Simulation summary

According to r²SCAN, Er₄Ni₃Ir intermetallic (Pmm2) has a unit-cell volume of 156.2 Å³, a number of formula units Z of 1 and a volume per atom of 19.52 Å³.